crystal, symmetry, system, theory, remark, result, lab value
MgZn2-type Ru2Y, -, (21-30) surface plane, r2SCAN+rVV10, -, work function Φ 3.73 eV, -
AlTiPt2, "Pmmn, no. 59", -, r2SCAN, -, real part of the dielectric constant at a wavelength of 633 nm 0.97; imaginary relative permittivity (2nk) at 633 nm 21, -
Sr6Cr9O2S22, R-3, at 300 K, r2SCAN, -, median mean free path Λ of thermal energy carriers 13 nm; median group speed of heat-conducting phonon modes 2.0 km s⁻¹; median lifetime of the phonons responsible for heat conduction 5.1 ps, -
VIn2Br4, "Pbam, no. 55", -, r2SCAN+U+rVV10, -, site-resolved magnetic moment (V) 2.57 μB, -
KBr(100) deposited on KHgF3(100), -, -, r2SCAN+rVV10, -, interfacial work of separation 0.918 J/m^2; smallest cross-interface atomic separation 2.65 Å; interface dipole barrier 0.0904 eV, -
SrCa2PuO6, R3, -, r2SCAN, -, effective density of states at the valence band edge at room temperature 1.9e+21 per cm³; E(VB) − E(VB−1) in the spin channel of the valence-band maximum 0.75 eV; energy spacing ΔE between the α- and β-spin valence-band tops 1.25 eV, -
Ga3InSc2N6, "P-3m1, no. 164", -, PBEsol, -, volume per atom 10.5 A^3/atom, -
Ga7Pt3, "Im-3m, no. 229", -, r2SCAN with spin–orbit coupling, "The undoped crystal's own electrons and holes change the coefficient by 10 μV/K or more up to 10²¹ per cm³ at 300 K, up to 10²¹ at 600 K and up to 10²¹ at 900 K, and the second set's often at heavier doping and lower temperature too. Those values, of which some even have their sign reversed, hang on the overlap, and on giving electrons and holes the same relaxation time. HSE06 gives these bands no gap", intrinsic conductivity normalised by the relaxation time τ at room temperature 450 ×10¹⁸ per Ω m s; intrinsic conductivity normalised by the relaxation time τ at 600 K 440 ×10¹⁸ per Ω m s; intrinsic conductivity normalised by the relaxation time τ at 900 K 440 ×10¹⁸ per Ω m s, -
WSrNa2F8, "Pmmm, no. 47", -, r2SCAN+U, -, site-resolved magnetic moment (W) 1.03 μB, -
InCo2La6, "C2/m, no. 12", -, r2SCAN, -, Drude plasma energy ħΩ_p 2.68 eV; RMS Fermi velocity 3.46 ×10⁵ m/s; figure of merit ρ0λ 25.4 ×10⁻¹⁶ Ω m²; minimum unscreened plasma frequency 2.36 eV; ħω_p (max) 2.99 eV; best-axis ρλ 22.3 ×10⁻¹⁶ Ω m², -
9R-ZnS, -, -, HSE06, -, calculated minimum vertical band gap 3.326 eV; hole effective mass (harmonic mean over directions) 0.434 m0; Voigt–Reuss–Hill shear modulus 34.27 GPa; Hill-averaged Young's modulus 89.19 GPa; elastic stiffness constant C11 124.0 GPa; elastic stiffness constant C12 55.77 GPa, "ZnS (cubic, F-43m): shear modulus = 33 GPa (293 K, polycrystal average from single-crystal data); ZnS (wurtzite, P63mc): hole mass = 0.6 m_e; ZnS (zinc blende, F-43m): Young's modulus = 74.5 GPa; ZnS (zincblende, F-43m): band gap = 3.7 eV (300 K)"
PdP2, "Pa-3, no. 205", -, r2SCAN, -, pressure derivative of the band gap 27.8 meV/GPa; calculated volume deformation potential of the band gap aV -4.23 eV; calculated change in the smallest direct energy gap per unit volumetric strain -2.99 eV; bulk modulus of elasticity 152 GPa, -
4H-NbSe2, "P-6m2, no. 187", -, r2SCAN+rVV10, -, interlayer slip barrier per unit area 1.62 meV Å⁻²; interlayer sliding barrier (at the harder gap if there are two) 1.91 meV Å⁻², -
GaCuMg4, "I422, no. 97", "(100) surface plane, terminated by a half layer of CuGa, with 2 Mg beneath", r2SCAN, -, work function Φ 4.02 eV, -
RuHf3, "Immm, no. 71", -, r2SCAN, -, real part of the dielectric constant at a wavelength of 633 nm 2.7; imaginary relative permittivity (2nk) at 633 nm 23, -
Mo2Zr3HfGe4, "Amm2, no. 38", -, PET-OMat-S (machine-learned potential), -, bulk modulus B 149 GPa, -
Pu3MnNa4Se8, "R-3m, no. 166", -, r2SCAN+rVV10, -, absolute local spin moment on Mn including SOC 4.47 μB; absolute local spin moment on Pu including SOC 4.43 μB; net spin moment μS from a spin-orbit calculation 18.56 μB per formula unit, -
Sn5SrTe6, "C2/m, no. 12", -, PBEsol, -, ⟨d⟩ from the Sr site to its 6 NNs 3.251 Å, -
PdAs2(100) deposited on Ag2ZnSnS4(001), -, -, r2SCAN+rVV10, this method failed a lab check: work of separation, interfacial work of separation 0.621 J/m^2, -
Ag(110) deposited on Ba3As14(010), -, -, r2SCAN+rVV10, this method failed a lab check: work of separation, interfacial work of separation 0.926 J/m^2, -
Sn3GeSe4, "Pm, no. 6", -, r2SCAN and r2SCAN+rVV10, -, max. polar LO freq. 217 cm⁻¹, -
V3CrCa4O12, "P-1, no. 2", -, r2SCAN+U, -, ΔEf -2.90 eV atom⁻¹, -
MgRuNiAl, F-43m, -, HSE06, -, bulk modulus B 158 GPa, -
PdLa3, "Cmcm, no. 63", "neutral Pd vacancy defect, 24-site supercell, μ_Pd at the Pd-rich limit", PBEsol, -, formation energy 1.93 eV, -
Tl2SiSe3, P-1, -, r2SCAN and r2SCAN+rVV10, -, max. polar LO freq. 468 cm⁻¹, -
GaBe2CuS4, "I-42m, no. 121", T = 600 K, r2SCAN, -, wavenumber below which modes carry 50% of the heat in a polycrystal with 100 nm grains 83 cm⁻¹; wavenumber below which modes carry 90% of the heat in a polycrystal with 100 nm grains 218 cm⁻¹, -
Mg11N, "P-3m1, no. 164", -, r2SCAN, -, calculated density 1.87 g/cc; energy relative to competing phases 38 meV per atom; E_coh per atom 2.12 eV atom⁻¹; DOS at EF 0.31 per eV per atom, -
Pt2Pd6Nb, "C2/m, no. 12", -, r2SCAN, -, worst-axis ρ0λ 16.7 ×10⁻¹⁶ Ω m², -
Mg2La2Te5, "P-4m2, no. 115", -, r2SCAN+rVV10, -, calculated density 5.13 g/cc; energy relative to competing phases 31 meV per atom; E_coh per atom 4.21 eV atom⁻¹, -
NdK3As2S8, "C2/c, no. 15", -, r2SCAN+rVV10, -, elastic tensor component C44 8.0 GPa; elastic tensor component C55 14.0 GPa; elastic tensor component C66 9.5 GPa; elastic tensor component C15 4.0 GPa; elastic tensor component C25 2.2 GPa; elastic tensor component C35 10.2 GPa, -
SrGaIrO5, C2/c, -, r2SCAN, -, strontium phonon band centre 140 cm⁻¹; gallium phonon band centre 245 cm⁻¹; iridium phonon band centre 198 cm⁻¹; oxygen phonon band centre 455 cm⁻¹, -
NbLi3Te4, "P-43m, no. 215", -, HSE06, -, calculated VBM–CBM gap 2.11 eV, -